First-principles data

Task: estimate the r2SCAN+U shifted to the HSE06 gap result for Mn₂CrO₅ (P2/c).
Answer: theoretical absorption onset relative to the band gap 0.13 eV, E_onset (direct absorption, α = 10/μm) 2.09 eV, absorption coefficient at 589 nm from direct transitions 11 per μm and ideal PCE at 0.5 μm absorber thickness (direct transitions only) 23.7 %

Q: What does r2SCAN+rVV10 give for CaHfSb₂ (R3m)?
A: The ħω_p is 2.78 eV, the root-mean-square Fermi velocity is 6.11 ×10⁵ m/s, the ρ·λ is 40.2 ×10⁻¹⁶ Ω m², the minimum plasma energy ħω_p is 2.59 eV, the Drude plasma energy (maximum over directions) is 2.88 eV and the ρλ product along the best axis is 37.3 ×10⁻¹⁶ Ω m².

Q: What does PBEsol+SOC give for Sr3Ir4Sn4 (I-43m)?
A: The ħω_p is 2.0 eV, the rms Fermi velocity is 0.20 ×10⁶ m/s, the ħω_ln is 11 meV, the α²F(ω)/ω-weighted RMS phonon energy is 14 meV, the EPC constant λ × second moment of the phonon energy ⟨ω²⟩ is 120 meV² and the energy below which phonons contribute 50% of the EPC constant λ is 12 meV.

Q: What does hybrid DFT (HSE06) give for Mg incorporated on the Ga sublattice adjacent to a Ga vacancy in 3C-GaP (remark: Mg_Ga–v_Ga(0) can rearrange into a lower defect; Mg_Ga–v_Ga can rearrange into a lower defect; v_Ga can rearrange into a lower defect)?
A: The pairing energy (energy released on pairing) for (Mg_Ga-V_Ga)⁰ from Mg_Ga¹⁻ + V_Ga⁰ + h⁺ is 0.86 eV.